Computed values

With r2SCAN+SOC, we obtain for electrons as charge carriers in kurgantaite (SrCaB5O9Cl·H2O) a thermopower S with 1e+18 carriers/cm³ at 900 K of -561 uV/K, a thermopower S with 1e+19 carriers/cm³ at 900 K of -364 uV/K and a thermopower S with 1e+20 carriers/cm³ at 900 K of -178 uV/K. With r2SCAN+SOC, we obtain for electrons in Mg4SnGe (space group R-3m) (remark: The undoped crystal's own electrons and holes change the coefficient by 10 μV/K or more up to 10¹⁹ per cm³ at 300 K, up to 10¹⁹ at 600 K and up to 10²⁰ at 900 K, and the second set's often at heavier doping and lower temperature too. Those values hang on the gap, and on giving electrons and holes the same relaxation time. r2SCAN usually makes a gap too narrow. HSE06 gives these bands a gap of 0.13 eV) a thermopower S with 1e+18 carriers/cm³ at 600 K of -68 uV/K, a thermopower S with 1e+19 carriers/cm³ at 600 K of -136 uV/K, a thermopower S with 1e+20 carriers/cm³ at 600 K of -182 uV/K and a thermopower S with 1e+21 carriers/cm³ at 600 K of -83 uV/K. Calculations on Hf3FeCo2 (space group P-3m1) (+4.5% shear strain between [11-20] and [1-100]) with PBEsol yield a mean nearest-neighbour (NN) spacing of 2.641 Å, a shortest bond length from Hf to its first coordination sphere of 2.635 Å and a d_max from Hf to its first coordination shell of 2.741 Å. Calculations on La6Sb3As2P (space group C2/m) with r2SCAN+rVV10 yield a V_zz at the As nucleus of -0.54 ×10²¹ V/m², a η of the EFG at As of 0.44, an As NQCC (absolute value) of 4.03 MHz, a highest ν_NQR(As) of 2.08 MHz, a V_zz at the P nucleus of -0.26 ×10²¹ V/m² and a η of the EFG at P of 0.80. Calculations on orthorhombic Zr2Sc (space group Cmcm) with r²SCAN yield an elastic constant C44 of 37.4 GPa, an elastic constant C55 of 40.8 GPa and an elastic constant C66 of 49.1 GPa. Calculations on a neutral O-site vacancy (VO) in Zn3Ca3Te2O12 garnet (O-rich) with r²SCAN yield an E_f (unrelaxed) of 4.33 eV and a change in total magnetization of 0.0 μB. Calculations on MoNi3P2 (space group Pmc21) with r²SCAN yield an electronic density of states at the Fermi level N(E_F) of 0.40 per eV per atom. Calculations on orthorhombic TaSi2 (space group Cmcm) with r2SCAN+D3(BJ) yield a computed band-gap energy of 0.00 eV. Measurements on TaSi2 (P6222) find a band gap of 0 eV (a metal, no gap). With r²SCAN, we obtain for rhombohedral ordered Ba0.25Ca0.75Al2 (space group R3m) a real relative permittivity (n² − k²) at 633 nm of -7.5 and an ε″(633 nm) of 18. With r²SCAN, we obtain for monoclinic OsTiSrO6 (space group C2) a formation energy per atom of -2.38 eV per atom. Calculations on a neutral As vacancy in Cu3AsS4 (space group I-42m) (As-rich) with r²SCAN yield a defect formation enthalpy ΔH_f of 2.43 eV. With HSE06, we obtain for Ca2TeF2 (space group P-3m1) (-1.5% biaxial strain in the (11-20) plane) a computed direct band gap of 2.477 eV, a strain energy per atom of 2.915 meV per atom and a mean in-plane stress σ_∥ (positive = tensile) of -1.501 GPa.